DFT results

## Mn$_3$VS$_8$ (No. 186)
DFT (r2SCAN) results
plasma energy: 0.91 eV
v$_F$,rms: 1.43 ×10⁵ m/s
product of electrical resistivity ρ and carrier mean free path λ: 91.8 ×10⁻¹⁶ Ω m²
smallest intraband plasma frequency: 0.84 eV
maximum plasma energy ħω_p: 1.05 eV
ρ$_{0λ}$ along the best axis: 71.8 ×10⁻¹⁶ Ω m²

## Hf$_2$NiSi$_3$ (No. 69)
DFT (r2SCAN) results
plasma energy: 2.55 eV
v$_F$,rms: 4.75 ×10⁵ m/s
product of electrical resistivity ρ and carrier mean free path λ: 37.3 ×10⁻¹⁶ Ω m²
smallest intraband plasma frequency: 2.23 eV
maximum plasma energy ħω_p: 2.69 eV
ρ$_{0λ}$ along the best axis: 32.2 ×10⁻¹⁶ Ω m²

## La$_3$AgIn$_3$Ge$_2$ (No. 189)
DFT (r2SCAN) results
plasma energy: 2.56 eV
v$_F$,rms: 3.35 ×10⁵ m/s
product of electrical resistivity ρ and carrier mean free path λ: 27.6 ×10⁻¹⁶ Ω m²
smallest intraband plasma frequency: 2.38 eV
maximum plasma energy ħω_p: 2.65 eV
ρ$_{0λ}$ along the best axis: 26.3 ×10⁻¹⁶ Ω m²

## Ti$_2$V$_3$Al$_2$ (No. 12)
DFT (r2SCAN) results
plasma energy: 1.62 eV
v$_F$,rms: 1.45 ×10⁵ m/s
product of electrical resistivity ρ and carrier mean free path λ: 30.3 ×10⁻¹⁶ Ω m²
smallest intraband plasma frequency: 1.27 eV
maximum plasma energy ħω_p: 1.93 eV
ρ$_{0λ}$ along the best axis: 22.1 ×10⁻¹⁶ Ω m²

## CrRuO4 (I41md)
r2SCAN+U results
plasma energy: 0.39 eV
v$_F$,rms: 1.10 ×10⁵ m/s
product of electrical resistivity ρ and carrier mean free path λ: 382 ×10⁻¹⁶ Ω m²
smallest intraband plasma frequency: 0.35 eV
maximum plasma energy ħω_p: 0.41 eV
ρ$_{0λ}$ along the best axis: 347 ×10⁻¹⁶ Ω m²

## PdAlIrO$_6$ (No. 163)
DFT (r2SCAN) results
plasma energy: 1.69 eV
v$_F$,rms: 1.89 ×10⁵ m/s
product of electrical resistivity ρ and carrier mean free path λ: 38.9 ×10⁻¹⁶ Ω m²
smallest intraband plasma frequency: 1.41 eV
maximum plasma energy ħω_p: 2.13 eV
ρ$_{0λ}$ along the best axis: 25.3 ×10⁻¹⁶ Ω m²

## TiTaNbPd (No. 216)
DFT (r2SCAN) results
plasma energy: 3.43 eV
v$_F$,rms: 3.94 ×10⁵ m/s
product of electrical resistivity ρ and carrier mean free path λ: 17.4 ×10⁻¹⁶ Ω m²

## ZrCo$_4$B$_4$ (No. 86)
DFT (r2SCAN) results
plasma energy: 1.36 eV
v$_F$,rms: 1.81 ×10⁵ m/s
product of electrical resistivity ρ and carrier mean free path λ: 54.5 ×10⁻¹⁶ Ω m²
smallest intraband plasma frequency: 1.13 eV
maximum plasma energy ħω_p: 1.47 eV
ρ$_{0λ}$ along the best axis: 49.8 ×10⁻¹⁶ Ω m²

## Y$_3$Rh$_9$Ga$_3$Si$_2$ (No. 189)
DFT (r2SCAN) results
plasma energy: 2.37 eV
v$_F$,rms: 3.04 ×10⁵ m/s
product of electrical resistivity ρ and carrier mean free path λ: 29.7 ×10⁻¹⁶ Ω m²
smallest intraband plasma frequency: 2.04 eV
maximum plasma energy ħω_p: 2.93 eV
ρ$_{0λ}$ along the best axis: 17.6 ×10⁻¹⁶ Ω m²

## CeTcAsN (No. 129)
DFT (r2SCAN) results
plasma energy: 2.55 eV
v$_F$,rms: 3.65 ×10⁵ m/s
product of electrical resistivity ρ and carrier mean free path λ: 30.4 ×10⁻¹⁶ Ω m²
smallest intraband plasma frequency: 0.52 eV
maximum plasma energy ħω_p: 3.10 eV
ρ$_{0λ}$ along the best axis: 20.7 ×10⁻¹⁶ Ω m²

## LaCuAs (No. 194)
DFT (r2SCAN) results
plasma energy: 3.19 eV
v$_F$,rms: 3.27 ×10⁵ m/s
product of electrical resistivity ρ and carrier mean free path λ: 17.1 ×10⁻¹⁶ Ω m²
smallest intraband plasma frequency: 2.63 eV
maximum plasma energy ħω_p: 3.43 eV
ρ$_{0λ}$ along the best axis: 15.3 ×10⁻¹⁶ Ω m²

## BaAs$_3$ (No. 12)
r2SCAN+rVV10 results
plasma energy: 0.87 eV
v$_F$,rms: 3.55 ×10⁵ m/s
product of electrical resistivity ρ and carrier mean free path λ: 244 ×10⁻¹⁶ Ω m²
smallest intraband plasma frequency: 0.44 eV
maximum plasma energy ħω_p: 1.22 eV
ρ$_{0λ}$ along the best axis: 132 ×10⁻¹⁶ Ω m²